Computed values

Crystal	Space group	System	Functional	Remark	Result
HfO2	Pca21	Sr on Hf's site next to Ti on Hf's site	HSE06	the host may rearrange around Sr_Hf–Ti_Hf(0)	defect magnetic moment μ in the q = 0 state 0 μB
bixbyite In2O3	Ia-3	Ga on In's site next to Si on In's site	HSE06	-	defect magnetic moment μ in the q = +2 state 1 μB; defect magnetic moment μ in the q = +1 state 0 μB